Computed values

With r²SCAN + SOC, we obtain for conduction-band electrons in CoSb3 (Im-3) (remark: The undoped crystal's own electrons and holes change the coefficient by 10 μV/K or more up to 10¹⁹ per cm³ at 600 K and up to 10²⁰ at 900 K, and the second set's often at heavier doping and lower temperature too. Those values, of which some even have their sign reversed, hang on the gap, and on giving electrons and holes the same relaxation time. HSE06 gives these bands a gap of 0.65 eV) a Seebeck coefficient at 600 K (doping 1e+18 per cm³) of -40 μV/K, a Seebeck coefficient at 600 K (doping 1e+19 per cm³) of -521 μV/K, a Seebeck coefficient at 600 K (doping 1e+20 per cm³) of -354 μV/K and a Seebeck coefficient at 600 K (doping 1e+21 per cm³) of -168 μV/K. Calculations on holes in diamond cubic Si (Fd-3m) with r²SCAN + SOC (remark: The undoped crystal's own electrons and holes change the coefficient by 10 μV/K or more up to 10¹⁹ per cm³ at 900 K, and the second set's often at heavier doping and lower temperature too. Those values hang on the gap, and on giving electrons and holes the same relaxation time. r2SCAN usually makes a gap too narrow. HSE06 gives these bands a gap of 1.13 eV) yield a Seebeck coefficient at 600 K (doping 1e+18 per cm³) of 595 μV/K, a Seebeck coefficient at 600 K (doping 1e+19 per cm³) of 403 μV/K, a Seebeck coefficient at 600 K (doping 1e+20 per cm³) of 213 μV/K and a Seebeck coefficient at 600 K (doping 1e+21 per cm³) of 68 μV/K. Calculations on conduction-band electrons in Ba2MgP2 (Cmc2_1) with r²SCAN + SOC yield a Seebeck coefficient at 600 K (doping 1e+18 per cm³) of -513 μV/K, a Seebeck coefficient at 600 K (doping 1e+19 per cm³) of -318 μV/K, a Seebeck coefficient at 600 K (doping 1e+20 per cm³) of -146 μV/K and a Seebeck coefficient at 600 K (doping 1e+21 per cm³) of -71 μV/K. Calculations on conduction-band electrons in Tm(HCO2)3 (R3m) with hybrid DFT (HSE06) yield a Seebeck coefficient at 600 K (doping 1e+18 per cm³) of -670 μV/K, a Seebeck coefficient at 600 K (doping 1e+19 per cm³) of -472 μV/K, a Seebeck coefficient at 600 K (doping 1e+20 per cm³) of -278 μV/K and a Seebeck coefficient at 600 K (doping 1e+21 per cm³) of -110 μV/K. With HSE06 + SOC, we obtain for conduction-band electrons in Ta3Sb(PO4)6 (R3) (remark: The electrons are so heavy that they may hop rather than move in bands, which the calculation assumes) a Seebeck coefficient at 600 K (doping 1e+18 per cm³) of -753 μV/K, a Seebeck coefficient at 600 K (doping 1e+19 per cm³) of -555 μV/K, a Seebeck coefficient at 600 K (doping 1e+20 per cm³) of -356 μV/K and a Seebeck coefficient at 600 K (doping 1e+21 per cm³) of -153 μV/K. With HSE06 + SOC, we obtain for conduction-band electrons in Cd3Te2Se (Cc) a Seebeck coefficient at 600 K (doping 1e+18 per cm³) of -295 μV/K and a Seebeck coefficient at 600 K (doping 1e+19 per cm³) of -126 μV/K. Calculations on conduction-band electrons in Ba2Y3Si2O8F5 (Pba2) with HSE06 + SOC yield a Seebeck coefficient at 600 K (doping 1e+18 per cm³) of -505 μV/K, a Seebeck coefficient at 600 K (doping 1e+19 per cm³) of -309 μV/K and a Seebeck coefficient at 600 K (doping 1e+20 per cm³) of -132 μV/K. With r²SCAN + SOC, we obtain for positive charge carriers (holes) in BaGa4O7 (P6_3/m) a Seebeck coefficient at 600 K (doping 1e+18 per cm³) of 831 μV/K, a Seebeck coefficient at 600 K (doping 1e+19 per cm³) of 632 μV/K, a Seebeck coefficient at 600 K (doping 1e+20 per cm³) of 434 μV/K and a Seebeck coefficient at 600 K (doping 1e+21 per cm³) of 240 μV/K. With r²SCAN + SOC, we obtain for conduction-band electrons in BiGaTeO6 (P312) a Seebeck coefficient at 600 K (doping 1e+18 per cm³) of -566 μV/K, a Seebeck coefficient at 600 K (doping 1e+19 per cm³) of -370 μV/K, a Seebeck coefficient at 600 K (doping 1e+20 per cm³) of -192 μV/K and a Seebeck coefficient at 600 K (doping 1e+21 per cm³) of -70 μV/K. Calculations on conduction-band electrons in Ag2HgSiTe4 (I-42m) with HSE06 + SOC yield a Seebeck coefficient at 600 K (doping 1e+18 per cm³) of -319 μV/K, a Seebeck coefficient at 600 K (doping 1e+19 per cm³) of -185 μV/K and a Seebeck coefficient at 600 K (doping 1e+20 per cm³) of -100 μV/K. Calculations on positive charge carriers (holes) in α-Sn2P2O7 with r²SCAN + SOC yield a Seebeck coefficient at 600 K (doping 1e+18 per cm³) of 734 μV/K, a Seebeck coefficient at 600 K (doping 1e+19 per cm³) of 536 μV/K, a Seebeck coefficient at 600 K (doping 1e+20 per cm³) of 339 μV/K and a Seebeck coefficient at 600 K (doping 1e+21 per cm³) of 154 μV/K. Calculations on conduction-band electrons in inverse spinel Mg2SnO4 (Imma) with r²SCAN + SOC yield a Seebeck coefficient at 600 K (doping 1e+18 per cm³) of -441 μV/K, a Seebeck coefficient at 600 K (doping 1e+19 per cm³) of -248 μV/K and a Seebeck coefficient at 600 K (doping 1e+20 per cm³) of -90 μV/K. With r²SCAN + SOC, we obtain for positive charge carriers (holes) in Mg2Sn3O8 (P6_3mc) (remark: The holes are so heavy that they may hop rather than move in bands, which the calculation assumes) a Seebeck coefficient at 600 K (doping 1e+18 per cm³) of 847 μV/K, a Seebeck coefficient at 600 K (doping 1e+19 per cm³) of 649 μV/K, a Seebeck coefficient at 600 K (doping 1e+20 per cm³) of 451 μV/K and a Seebeck coefficient at 600 K (doping 1e+21 per cm³) of 254 μV/K. With HSE06 + SOC, we obtain for conduction-band electrons in Suzuki phase Li6MgBr8 a Seebeck coefficient at 600 K (doping 1e+18 per cm³) of -442 μV/K, a Seebeck coefficient at 600 K (doping 1e+19 per cm³) of -249 μV/K and a Seebeck coefficient at 600 K (doping 1e+20 per cm³) of -90 μV/K. Calculations on electrons in ZrPdGe (Pnma) with HSE06 + SOC yield a Seebeck coefficient at 600 K (doping 1e+18 per cm³) of -18 μV/K, a Seebeck coefficient at 600 K (doping 1e+19 per cm³) of -20 μV/K, a Seebeck coefficient at 600 K (doping 1e+20 per cm³) of -35 μV/K and a Seebeck coefficient at 600 K (doping 1e+21 per cm³) of -48 μV/K. With HSE06 + SOC, we obtain for holes in Ba2BiScO5 (Cmc21) (remark: The holes are so heavy that they may hop rather than move in bands, which the calculation assumes) a Seebeck coefficient at 600 K (doping 1e+18 per cm³) of 818 μV/K, a Seebeck coefficient at 600 K (doping 1e+19 per cm³) of 619 μV/K, a Seebeck coefficient at 600 K (doping 1e+20 per cm³) of 421 μV/K and a Seebeck coefficient at 600 K (doping 1e+21 per cm³) of 223 μV/K. Calculations on holes in PtHg4 (Im-3m) with HSE06 + SOC yield a Seebeck coefficient at 600 K (doping 1e+18 per cm³) of 33 μV/K, a Seebeck coefficient at 600 K (doping 1e+19 per cm³) of 33 μV/K, a Seebeck coefficient at 600 K (doping 1e+20 per cm³) of 32 μV/K and a Seebeck coefficient at 600 K (doping 1e+21 per cm³) of 26 μV/K. With r²SCAN + SOC, we obtain for conduction-band electrons in CuInHfS4 (Imma) (remark: The undoped crystal's own electrons and holes change the coefficient by 10 μV/K or more up to 10¹⁸ per cm³ at 600 K and up to 10¹⁹ at 900 K, and the second set's often at heavier doping and lower temperature too. Those values hang on the gap, and on giving electrons and holes the same relaxation time. r2SCAN usually makes a gap too narrow. HSE06 gives these bands a gap of 1.29 eV) a Seebeck coefficient at 600 K (doping 1e+18 per cm³) of -421 μV/K, a Seebeck coefficient at 600 K (doping 1e+19 per cm³) of -275 μV/K, a Seebeck coefficient at 600 K (doping 1e+20 per cm³) of -122 μV/K and a Seebeck coefficient at 600 K (doping 1e+21 per cm³) of -56 μV/K. With HSE06 + SOC, we obtain for holes in Ca2MgTeO6 (P21/c) a Seebeck coefficient at 600 K (doping 1e+18 per cm³) of 832 μV/K, a Seebeck coefficient at 600 K (doping 1e+19 per cm³) of 634 μV/K, a Seebeck coefficient at 600 K (doping 1e+20 per cm³) of 436 μV/K and a Seebeck coefficient at 600 K (doping 1e+21 per cm³) of 240 μV/K. With HSE06 + SOC, we obtain for conduction-band electrons in K(HF)(H2PO4) (P2_1/c) a Seebeck coefficient at 600 K (doping 1e+18 per cm³) of -501 μV/K, a Seebeck coefficient at 600 K (doping 1e+19 per cm³) of -305 μV/K and a Seebeck coefficient at 600 K (doping 1e+20 per cm³) of -129 μV/K. Calculations on conduction-band electrons in α-Y2Si2O7 with r²SCAN + SOC yield a Seebeck coefficient at 600 K (doping 1e+18 per cm³) of -533 μV/K, a Seebeck coefficient at 600 K (doping 1e+19 per cm³) of -337 μV/K and a Seebeck coefficient at 600 K (doping 1e+20 per cm³) of -156 μV/K. With HSE06 + SOC, we obtain for electrons in CaBiO(CO3)F (Pcca) a Seebeck coefficient at 600 K (doping 1e+18 per cm³) of -564 μV/K, a Seebeck coefficient at 600 K (doping 1e+19 per cm³) of -366 μV/K, a Seebeck coefficient at 600 K (doping 1e+20 per cm³) of -178 μV/K and a Seebeck coefficient at 600 K (doping 1e+21 per cm³) of -49 μV/K. Calculations on positive charge carriers (holes) in ZnInGaTe2Se2 (P1) with r²SCAN + SOC yield a Seebeck coefficient at 600 K (doping 1e+18 per cm³) of 598 μV/K, a Seebeck coefficient at 600 K (doping 1e+19 per cm³) of 402 μV/K, a Seebeck coefficient at 600 K (doping 1e+20 per cm³) of 224 μV/K and a Seebeck coefficient at 600 K (doping 1e+21 per cm³) of 96 μV/K. Calculations on positive charge carriers (holes) in alpha-MgCl2 (R-3m) with r²SCAN + SOC yield a Seebeck coefficient at 600 K (doping 1e+18 per cm³) of 714 μV/K, a Seebeck coefficient at 600 K (doping 1e+19 per cm³) of 516 μV/K, a Seebeck coefficient at 600 K (doping 1e+20 per cm³) of 320 μV/K and a Seebeck coefficient at 600 K (doping 1e+21 per cm³) of 145 μV/K.